La2Co2Al in Immm; MACE-MPA-0 (machine-learned potential) (remark: doubtful: it relaxed to a cell whose proportions differ from the given one's by over 8%); lowest optical phonon frequency at Γ (imaginary shown as negative): 57.25 cm-1
La5Te5S in C2/m; r2SCAN+rVV10; imaginary part of the interband dielectric function at 3 eV: 4.3; imaginary part of the interband dielectric function at 5 eV: 8.0
zinc-blende gallium monoarsenide in F-43m, vacancy–zinc complex (Va(As)–Zn(Ga)); DFT-HSE06 (remark: the host may rearrange around Zn_Ga–v_As(-2)); metastable E(2-/-) - E_VBM: 1.11 eV; metastable E_CBM - E(2-/-): 0.24 eV
Ba2Mn2Sb2O in P63/mmc, at 300 K; r2SCAN+rVV10; cubic-to-harmonic force ratio in percent at classical thermal displacements: 20; four-phonon percentage of the total scattering rate of heat-carrying phonons: 9; percentage of lattice thermal conductivity from wave-like tunnelling: 2
Ba2MgGe2O7 in P-421m, nickel on the magnesium site; r2SCAN with HSE06 band edges; number of unpaired electrons in the +1 charge state: 3; number of unpaired electrons in the 0 charge state: 2; number of unpaired electrons in the -1 charge state: 1
LaCrZr2N4 in Cmcm; DFT-r2SCAN; electronic density of states at the Fermi level N(EF): 0.25 per eV per atom
CaAl in Pmmn; DFT-r2SCAN; unscreened plasma energy of the conduction electrons: 2.14 eV; minimum unscreened plasma energy over polarizations: 1.68 eV; lowest plasmon energy: 11.66 eV; −ε1/ε2 at 633 nm: 0.28; solar absorptance αs (opaque): 41 %; visible transmittance T_vis at a film thickness of 10 nm: 27 %
Cs2NaRuOF5 in I4mm; DFT-r2SCAN; formation energy from the elements: -2.5 eV/atom
Sr3ZnPtO6 in R-3c, vacant strontium site; r2SCAN with HSE06 band edges (remark: further charges may be stable); ZPL of the conduction-band-to-defect transition (initial charge state -1): 3.38 eV; lattice reorganization energy λ (e⁻ capture, initial q = -1): 0.72 eV; average phonon energy for electron capture in charge state -1: 63 meV; lower-bound Huang-Rhys factor for capture of an electron by the defect with charge -1: 11.4; classical ΔEb for nonradiative electron capture at charge -1: 2.48 eV; peak emission energy Eem for electron capture at charge -1 (if radiative): 2.66 eV
Zr2CuAuIn2 in Pm; DFT-r2SCAN; indium 5s occupation number per atom: 1.2; occupied In 5s band centre relative to the VBM: -5.73 eV; indium 5p occupation number per atom: 2.6; occupied In 5p band centre relative to the VBM: -2.06 eV
La3Cu3In in Cmcm; DFT-r2SCAN; spectral width of the indefinite-permittivity range: 0.00 eV; average interband contribution to Im(ε) in the 800–2500 nm range: 47
Ti3WC4 in R-3m; DFT-r2SCAN; cell volume per atom: 10 Å3/atom
Li3ScSe3 in R-3; DFT-r2SCAN; in-plane (ab) hole effective mass: 1.6 mₑ; hole mass parallel to the c-axis: 0.26 mₑ
ordered Sn0.5Ge0.5Se0.25Te0.75 in Pm, +1.6% uniaxial strain along [010], other dimensions held; r2SCAN+rVV10; average nearest-neighbor distance ⟨dNN⟩: 2.731 Å; minimum distance from Ge to its nearest neighbors: 2.510 Å; longest Ge–neighbour distance in the first coordination sphere: 2.810 Å
Mn5Si in P-62m; DFT-r2SCAN; computed VBM–CBM gap: 0.0 eV
Ag5Au4Sn in P-1; DFT-r2SCAN; density of states at the Fermi level with spin-orbit coupling: 0.29 per eV per atom
Hg2SnGeAs4 in I-42m; HSEsol; cell volume per atom: 26 Å3/atom
Rb2SI4 in I4/mmm; HSEsol; CBM effective mass: 0.47 mₑ
Co5Ni4 in I4/mmm; DFT-r2SCAN; R(450 nm): 63 %; R(550 nm): 62 %; R(633 nm): 65 %; R(650 nm): 66 %
ScInO3 in P63/mmc, electrons as charge carriers; HSE06 with spin–orbit coupling; thermoelectric power at 900 K and a carrier density of 1e+18 cm⁻³: -492 uV/K; thermoelectric power at 900 K and a carrier density of 1e+19 cm⁻³: -297 uV/K; thermoelectric power at 900 K and a carrier density of 1e+20 cm⁻³: -125 uV/K
ZrNb3C2P2 in P3m1; MACE-MPA-0 (machine-learned potential); elastic stiffness coefficient c44: 151.0 GPa; ν (Hill average): 0.271; polycrystalline longitudinal sound velocity: 7.620 km s⁻¹; transverse elastic wave velocity in the polycrystal: 4.272 km s⁻¹; Debye temperature (elastic): 585.7 K
pyrochlore lutetium dititanate in Fd-3m, +1% biaxial strain in the (001) plane; DFT-HSE06; computed VBM–CBM gap: 4.2 eV
a-(ZrO2)0.71(Nb2O5)0.161(Al2O3)0.129; r2SCAN+rVV10 (remark: a learned potential made the glass; this method failed its lab check; its conductivities tend to be low); Allen-Feldman thermal conductivity at 100 K: 0.468 W/m-K; Allen-Feldman thermal conductivity at 150 K: 0.673 W/m-K; Allen-Feldman thermal conductivity at 200 K: 0.823 W/m-K; Allen-Feldman thermal conductivity at 250 K: 0.930 W/m-K; Allen-Feldman thermal conductivity at 400 K: 1.10 W/m-K; Allen-Feldman thermal conductivity at 500 K: 1.16 W/m-K
CaMgNiH4 in P213, holes; HSE06 with spin–orbit coupling; largest ratio of power factor to scattering time at 300 K: 37 ×10¹⁰ W/(m K² s); largest ratio of power factor to scattering time at 600 K: 48 ×10¹⁰ W/(m K² s); largest ratio of power factor to scattering time at 900 K: 51 ×10¹⁰ W/(m K² s)
Zr2Zn3Ge in Pmm2; DFT-r2SCAN; lowest optical phonon frequency at Γ (imaginary shown as negative): 81.89 cm-1
tetragonal barium metatitanate, O 1s core-level photoemission, reference: IrO2, in space group 136; DFT-r2SCAN; BE relative to the VBM: 527.77 eV; core-level shift: -2.23 eV; initial-state shift: -3.31 eV; final-state relaxation component of ΔBE: 1.08 eV
Y3MgIr2PdZn2 in Amm2; DFT-r2SCAN; spectral width of the indefinite-permittivity range: 0.00 eV; average interband contribution to Im(ε) in the 800–2500 nm range: 42
CdGaSbTe in R3m, at 300 K; r2SCAN+rVV10; phonon thermal conductivity in the a direction inside one 100 nm grain: 4.3 W/m-K; intragranular κ_lat along the b axis (grain size 100 nm): 4.3 W/m-K; grain-interior phonon thermal conductivity parallel to c at 100 nm grain size: 3.0 W/m-K
AgOsCl6 in P42/m; DFT-r2SCAN; formation energy from the elements: -0.7 eV/atom
Li2Mg2(SO4)3 in Pbcn, lithium self-interstitial, in the growth that favours it most; r2SCAN with HSE06 band edges (remark: further charges may be stable); formation energy ΔEf with the Fermi level at the center of the bandgap: 1.18 eV
Ba2AgAuP2(10-12) surface in P-6m2, top layer AuP, then 2 Ba; r2SCAN+rVV10; WF: 3.0 eV
Y3Mg3RhCuZn in P-6, (10-10) surface, ending in half a plane of Mg over Zn; DFT-r2SCAN; WF: 3.6 eV